Within r2SCAN+rVV10, Sb$_{2}$Te(0001)/AlNbO$_{4}$(001) is found to have a minimum distance across the interface d$_{min}$ of 3.43 angstrom and an interface dipole potential of 0.01 eV.
Hf(10$\bar{1}$0)/ScTaO$_{4}$(010) was studied in r2SCAN+rVV10, where its minimum distance across the interface d$_{min}$ equals 2.06 angstrom and its interface dipole potential equals 0.87 eV.
Within r2SCAN+rVV10, Pnma CoB(210) on P63/mmc WSe2(0001) is found to have a minimum distance across the interface d$_{min}$ of 2.40 angstrom and an interface dipole potential of 1.05 eV.
Fm-3m TbAs(100) on P63/mmc LiNbO2(0001) was studied in r2SCAN+rVV10, where its minimum distance across the interface d$_{min}$ equals 2.53 angstrom and its interface dipole potential equals 2.41 eV.
PtSn(10$\bar{1}$1)/BaHCl(101) was studied in r2SCAN+rVV10, where its minimum distance across the interface d$_{min}$ equals 1.61 angstrom and its interface dipole potential equals 0.79 eV.
cubic GaN(100)/SiC(100) [F$\bar{4}$3m], fit 2 was studied in r2SCAN+rVV10, where its closest atomic contact across the interface equals 1.83 angstrom.
NbB$_{2}$(10$\bar{1}$1)/Bi$_{2}$Te$_{3}$(0001) was studied in r2SCAN+rVV10, where its minimum distance across the interface d$_{min}$ equals 2.42 angstrom.
CuAl$_{2}$(101)/K$_{2}$HgO$_{2}$(001), fit 2 was studied in r2SCAN+rVV10, where its minimum distance across the interface d$_{min}$ equals 1.75 angstrom and its interface dipole potential equals 2.23 eV.
Ag(100)/Te$_{2}$SO$_{7}$(010) was studied in r2SCAN+rVV10, where its minimum distance across the interface d$_{min}$ equals 2.52 angstrom and its interface dipole potential equals -0.373 eV.
Fm-3m Pt(111) on Fm-3m YN(100) was studied in r2SCAN+rVV10, where its minimum distance across the interface d$_{min}$ equals 2.17 angstrom and its interface dipole potential equals 2.78 eV.
Within r2SCAN+rVV10, Ti$_{3}$AlC(100)/CsPbCl$_{3}$(100) is found to have a minimum distance across the interface d$_{min}$ of 2.41 angstrom and an interface dipole potential of 0.85 eV.
tetragonal MoO$_{2}$(001)/MgO(100) was studied in r2SCAN+rVV10, where its minimum distance across the interface d$_{min}$ equals 2.05 angstrom and its interface dipole potential equals 0.934 eV.
Within r2SCAN+rVV10, P63/mmc Co(0001) on Fm-3m Li3Sb(111) is found to have a minimum distance across the interface d$_{min}$ of 2.34 angstrom and an interface dipole potential of 2.30 eV.
Al(110)/Ca$_{3}$SnO(110) was studied in r2SCAN+rVV10, where its minimum distance across the interface d$_{min}$ equals 2.65 angstrom and its interface dipole potential equals 1.89 eV.
Ta$_{2}$Se(001)/HgCdTe$_{2}$(001) [zincblende (100)] was studied in r2SCAN+rVV10, where its minimum distance across the interface d$_{min}$ equals 3.11 angstrom and its interface dipole potential equals -0.466 eV.
Within r2SCAN+rVV10, AlSb(100)/InGaSb$_{2}$(001) [zincblende (100)], fit 4 is found to have a closest atomic contact across the interface of 2.68 angstrom.